DFT results

crystal, symmetry, theory, result
CdCl2-type NiI₂, R-3m, r2SCAN+U+rVV10 shifted to the HSE06 gap, "RI at 589 nm (polarization ⊥ c) 2.62; n (E ∥ c, λ = 589 nm) 2.51"
Ra₂CuP₂O₈, C2/m, r2SCAN shifted to the HSE06 gap, RI at 589 nm (11° from the c axis) 1.61; refractive index at 589 nm for light polarized at 27° to a 1.66; nb(589 nm) 1.69
KCeN₄H₈, C2/c, r2SCAN shifted to the HSE06 gap, refractive index at 589 nm for light polarized at 50° to a 1.61; RI at 589 nm (18° from the c axis) 1.64; nb(589 nm) 1.65
SrHg2Br6, C2/m, r2SCAN+rVV10 shifted to the HSE06 gap, "n (λ = 589 nm, E nearly ⊥ ab) 2.05; nb(589 nm) 2.17; refractive index at 589 nm for light polarized at 5° to a 2.33"
CrGaAsO₆, P4₂nm, r2SCAN+U shifted to the HSE06 gap, "RI at 589 nm (polarization ⊥ c) 2.67; n (E ∥ c, λ = 589 nm) 2.94"
C₆H₄Cl₂CoN₂, Pnma, r2SCAN+rVV10 shifted to the HSE06 gap, "refractive index for 589 nm light polarised parallel to the a-axis 1.75; nb(589 nm) 1.60; n (E ∥ c, λ = 589 nm) 1.90"
CaLaGa3O7, Cmm2, r2SCAN shifted to the HSE06 gap, "refractive index for 589 nm light polarised parallel to the a-axis 1.81; nb(589 nm) 1.85; n (E ∥ c, λ = 589 nm) 1.86"
C₈H₆CaO₅, P2₁/c, r2SCAN+rVV10 shifted to the HSE06 gap, "n (λ = 589 nm, E nearly ⊥ ab) 1.63; nb(589 nm) 1.75; refractive index at 589 nm for light polarized at 8° to a 1.82"
C₁₆H₁₂F₃NO₃, P-1, r2SCAN+rVV10 shifted to the HSE06 gap, refractive index at 589 nm for light polarized at 4° to a 1.53; RI at 589 nm (30° from the c axis) 1.89; refractive index for 589 nm light polarised at an angle of 40° to the b-axis 2.64
C₆H₈Cl₃NO, P2₁/c, r2SCAN+rVV10 shifted to the HSE06 gap, "refractive index at 589 nm for light polarized at 7° to a 1.63; nb(589 nm) 1.81; n (λ = 589 nm, E nearly ⊥ ab) 1.84"
RuMgK₂H₆, P-3m1, r2SCAN shifted to the HSE06 gap, "RI at 589 nm (polarization ⊥ c) 1.76; n (E ∥ c, λ = 589 nm) 1.91"
Cs2VAs2, Ibam, r2SCAN+rVV10 shifted to the HSE06 gap, "refractive index for 589 nm light polarised parallel to the a-axis 2.66; nb(589 nm) 2.57; n (E ∥ c, λ = 589 nm) 3.53"
Cs4ZnP2, R-3m, r2SCAN+rVV10 shifted to the HSE06 gap, "RI at 589 nm (polarization ⊥ c) 2.49; n (E ∥ c, λ = 589 nm) 2.96"
IrFeLi₃O₅, P-1, r2SCAN+U shifted to the HSE06 gap, RI at 589 nm (36° from the c axis) 1.92; refractive index for 589 nm light polarised at an angle of 24° to the b-axis 2.04; refractive index at 589 nm for light polarized at 5° to a 2.23
CeSrS₃, Pnma, r2SCAN shifted to the HSE06 gap, "refractive index for 589 nm light polarised parallel to the a-axis 3.61; nb(589 nm) 3.31; n (E ∥ c, λ = 589 nm) 3.48"
AlK₃S₃, C2/m, r2SCAN+rVV10 shifted to the HSE06 gap, RI at 589 nm (30° from the c axis) 1.87; nb(589 nm) 1.90; refractive index at 589 nm for light polarized at 43° to a 1.90
NiAc₂PbO₆, C2/m, r2SCAN+U shifted to the HSE06 gap, refractive index at 589 nm for light polarized at 38° to a 2.27; refractive index for 589 nm light polarised at an angle of 38° to the b-axis 2.28; RI at 589 nm (19° from the c axis) 2.32
CuLi₂NaBr₄, I-42m, r2SCAN+rVV10 shifted to the HSE06 gap, "RI at 589 nm (polarization ⊥ c) 1.73; n (E ∥ c, λ = 589 nm) 1.74"
Sb₂Te₂S, Pnma, r2SCAN shifted to the HSE06 gap with spin–orbit coupling, "refractive index for 589 nm light polarised parallel to the a-axis 5.01; nb(589 nm) 1.94; n (E ∥ c, λ = 589 nm) 4.10"
Rb₂MgC₂O₆, R-3m, r2SCAN shifted to the HSE06 gap, "RI at 589 nm (polarization ⊥ c) 1.66; n (E ∥ c, λ = 589 nm) 1.51"
AlCuAg₂F₆, C2/m, r2SCAN shifted to the HSE06 gap, "index of refraction for 589 nm light polarized perpendicular to the bc-plane 1.68; nb(589 nm) 1.79; n (E ∥ c, λ = 589 nm) 2.02"
BaCeP₂O₈, C2/c, r2SCAN shifted to the HSE06 gap, "refractive index (589 nm, nearly ⊥ bc plane) 1.91; RI at 589 nm (3° from the c axis) 2.02; nb(589 nm) 2.06"
triclinic TaBiO₄, -, r2SCAN shifted to the HSE06 gap, refractive index for 589 nm light polarised at an angle of 21° to the b-axis 2.32; RI at 589 nm (9° from the c axis) 2.37; refractive index at 589 nm for light polarized at 16° to a 2.40
Cs3OCl, Pnma, r2SCAN+rVV10 shifted to the HSE06 gap, "refractive index for 589 nm light polarised parallel to the a-axis 1.85; nb(589 nm) 1.85; n (E ∥ c, λ = 589 nm) 1.88"